Computed values

- RbSm(CO3)2 (C2/c), (001) surface, ending in O over O and O: r2SCAN outer atoms move out from slab middle (O) 0.00 Å
- MgIrSb (F-43m): r2SCAN shear modulus 40.4 GPa, Young's modulus 109 GPa, Poisson ratio 0.35, density 9.35 g/cm³, hydrostatic bulk modulus 122 GPa, universal anisotropy index 0.02
- Tl<sub>2</sub>TiS<sub>4</sub> (Pbca): r2SCAN+rVV10 electrons per atom (filled shells, Tl 6s) 1.9, band centre from the valence band top (filled shells, Tl 6s) -4.20 eV, electrons per atom (filled shells, Tl 6p) 0.9, electrons per atom (filled shells, Ti 3d) 2.6, band centre from the valence band top (filled shells, Ti 3d) -2.57 eV, electrons per atom (filled shells, S 3p) 4.5
- LaFeAsO (P4/nmm), at 300 K: r2SCAN lattice thermal conductivity within one 100 nm grain (a) 9.3 W/(m K), lattice thermal conductivity within one 100 nm grain (b) 9.3 W/(m K), lattice thermal conductivity within one 100 nm grain (c) 2.9 W/(m K)
- RbY<sub>2</sub>CsS<sub>4</sub> (P-6m2): PBEsol volume 27.1 Å³/atom
- LiZn<sub>3</sub> (R32): r2SCAN density 5.81 g/cm³, cohesive energy 1.67 eV/atom, states at Fermi level 0.199 per eV per atom
- Nb<sub>3</sub>ICl<sub>7</sub> (P3m1): r2SCAN+rVV10 volume 25.1 Å³/atom
- InPS<sub>2</sub>Se<sub>2</sub> (P1): PBEsol volume 25.6 Å³/atom
- TaNbCr4C4N2 (Imm2): rMS-RPBEl volume 9.2 Å³/atom
- Au (001)/LaScO<sub>3</sub> (100): r2SCAN+rVV10 spacing 2.07 Å
- SrAlO(BO<sub>3</sub>) (Pccn), n-type conduction: HSE06+SOC Seebeck coefficient at 900 K (doping 1e+18 per cm³) -550 μV/K, Seebeck coefficient at 900 K (doping 1e+19 per cm³) -353 μV/K, Seebeck coefficient at 900 K (doping 1e+20 per cm³) -168 μV/K
- Al<sub>2</sub>GeSe (I-42d): HSE06+SOC undoped conductivity over relaxation time (a, 900 K) 0.00020 ×10¹⁸ per Ω m s, undoped conductivity over relaxation time (c, 900 K) 0.00019 ×10¹⁸ per Ω m s